[DD-PBE0] BaSrInAsO6 (F-43m): calculated minimum direct band gap = 2.493 eV